Computed values

Ba2SrO3 (barium strontium oxide) (Fddd) was studied in r²SCAN shifted to the HSE06 gap, where its direct absorption onset at α = 1 μm⁻¹ equals 3.83 eV, its theoretical onset energy in excess of the band gap E_g equals 0.16 eV, its direct absorption onset at α = 10 μm⁻¹ equals 4.94 eV, its direct contribution to the absorption coefficient at 589 nm equals 0.00 per μm and its limiting efficiency of a 0.5-micrometre-thick solar cell based on the direct absorption spectrum equals 0.3 %.
Te4Sb3AsCl4 (Cm) was studied in r²SCAN+D3(BJ) (remark: without LO-TO splitting), where its top zone-centre optical mode equals 217 1/cm.
intermetallic Ti3Cu2Ga (P4/mmm) was studied in DFT (LDA) (remark: doubtful: it includes the strain energy of another functional's geometry), where its ΔH_f equals -0.24 eV per atom.
SrMn3O4 (strontium manganese oxide) (Pnma) was studied in r²SCAN+U, where its ΔH_f equals -2.21 eV per atom.
V6C2N (P-3m1) was studied in DFT (r2SCAN), where its ⟨q_Bader⟩(V) equals 0.92 e, its ⟨q_Bader⟩(C) equals -1.86 e and its ⟨q_Bader⟩(N) equals -1.78 e.
Cd5SnSe4Te2 (Pmm2) (constrained to the Hg5SnSe4Te2 lattice) was studied in DFT (r2SCAN), where its average nearest-neighbor distance equals 2.931 Å and its average Cd-site bond length (6 nearest neighbors) equals 2.994 Å.
O(i) in antimony trioxide (Sb2O3) (Pccn) (defect formation energy minimized over growth conditions) was studied in r²SCAN with HSE06 band edges (remark: further charges may be stable), where its defect formation energy of the 0 charge state for E_F at the valence band edge equals 1.34 eV and its defect formation energy of the -2 charge state for E_F at the valence band edge equals 4.37 eV.
Electrons in Cu3Ta7O19 (P63/m) was studied in r²SCAN+SOC, where its Seebeck coefficient at 600 K and a carrier concentration of 1e+18 cm⁻³ equals -649 μV/K, its Seebeck coefficient at 600 K and a carrier concentration of 1e+19 cm⁻³ equals -451 μV/K, its Seebeck coefficient at 600 K and a carrier concentration of 1e+20 cm⁻³ equals -255 μV/K and its Seebeck coefficient at 600 K and a carrier concentration of 1e+21 cm⁻³ equals -68 μV/K.
Within hybrid DFT (HSE06), Li4RhSbO6 (C2) is found to have a theoretical band gap E_g of 4.21 eV.
CuPS (Pnma) was studied in DFT (r2SCAN), where its ε′(633 nm) equals 12 and its imaginary part of the dielectric constant at a wavelength of 633 nm equals 4.5.
A (10-1)-oriented surface of Ba2MgO3 (barium magnesium oxide) (C2/c) (outermost layer BaMg, subsurface BaO2) was studied in DFT (r2SCAN), where its surface formation energy equals 0.71 J/m2.
Within r²SCAN+U, Ba2CoB6O12 (R-3) is found to have a magnitude of the Co quadrupole coupling constant of 91.5 MHz, a highest pure quadrupole resonance frequency of cobalt of 19.2 MHz, an electric field gradient V_zz at B of 2.57 ×10²¹ V/m², a η_Q(B) of 0.66, a magnitude of the B quadrupole coupling constant of 2.52 MHz and a highest pure quadrupole resonance frequency of boron of 1.35 MHz.
Within DFT (r2SCAN), Tl2Ag2MnO6 (C2/m) is found to have a Tl 6s orbital occupancy per atom of 0.8, a centre of gravity of the occupied Tl 6s states with respect to the top of the valence band of -5.99 eV, a Tl 6p orbital occupancy per atom of 0.7, a centre of gravity of the occupied Tl 6p states with respect to the top of the valence band of -4.01 eV, an Ag 4d orbital occupancy per atom of 9.7 and a centre of gravity of the occupied Ag 4d states with respect to the top of the valence band of -2.60 eV.
BaCu2TiS4 (barium copper titanium sulfide) (I222) was studied in MACE-MPA-0 (machine-learned potential), where its ΔH_f equals -1.09 eV per atom.
Negative charge carriers (e⁻) in barium hexafluoroplatinate (BaPtF6) (R-3m) was studied in HSE06+SOC, where its maximum PF/τ at 300 K equals 34 ×10¹⁰ W/(m K² s), its maximum PF/τ at 600 K equals 50 ×10¹⁰ W/(m K² s) and its maximum PF/τ at 900 K equals 52 ×10¹⁰ W/(m K² s).
MnIrO4 (Cmmm) was studied in r²SCAN+rVV10, where its maximum local magnetic moment equals 2.68 μ_B, its μ_0M_s equals 0.41 T, its magnitude of the spin polarisation of the Fermi-level density of states equals 65 % and its energy advantage of parallel spin alignment over the best alternative arrangement equals 10 meV per magnetic atom.